Calculated properties

r2SCAN+rVV10 with HSE06 band edges predicts that the selenium vacancy (V$_\text{Se}$) in In1 Sb1 Se1 (space group Cm) (site 2a at 0.89 0 0.22) (remark: further charges may be stable) has a (0/−) thermodynamic transition level above the valence band edge of 1.38 eV and a (0/−) thermodynamic transition level below the conduction band edge of 0.13 eV. optPBE-vdW predicts that neutral aluminum on the iron site (Al$_\text{Fe}$) (14-fold site) in Al1 Co1 Fe4 (space group P4/mmm) (24-atom cell) has a N(E) within ~0.4 eV of E$_F$ of 0.834 states/eV per atom, a spin polarization near E$_F$ of -28.65 %, a total spin magnetic moment of the cell of 39.07 Bohr magnetons and a maximum site-projected spin moment of 2.592 Bohr magnetons.